Calculated properties

Within r2SCAN+rVV10 with HSE06 band edges, C at the O position in tritin tetraoxide (Sn3O4) (P2_1/c) (atomic position 4e: 0.23, 0.68, 0.5) is found to have an unpaired-spin count for q = +4 of 0.00, an unpaired-spin count for q = +2 of 0.00, an unpaired-spin count for q = +1 of 1, an unpaired-spin count for q = 0 of 0.00, an unpaired-spin count for q = -1 of 1 and an unpaired-spin count for q = -2 of 0.00.
A vacant Nb site in trilithium niobate (Li3NbO4) (P2/c) was studied in r2SCAN with HSE06 band edges (remark: further charges may be stable), where its unpaired-spin count for q = 0 equals 1, its unpaired-spin count for q = -1 equals 0.00, its unpaired-spin count for q = -2 equals 1, its unpaired-spin count for q = -4 equals 1 and its unpaired-spin count for q = -5 equals 0.00.
A vacant Si site in silicon(IV) selenide (SiSe2) (P2_1/c) (atomic position 4e: 0.36, 0.2, 0.36) was studied in r2SCAN+rVV10 with HSE06 band edges (remark: further charges may be stable), where its unpaired-spin count for q = +2 equals 0.00, its unpaired-spin count for q = 0 equals 0.00, its unpaired-spin count for q = -1 equals 1 and its unpaired-spin count for q = -2 equals 0.00.